[PET-OMat-S (machine-learned potential)] Cu2Sb-type MnAlGe in P4/nmm, at 15 GPa: lowest zone-centre optic mode frequency (negative when imaginary) = 140.0 cm-1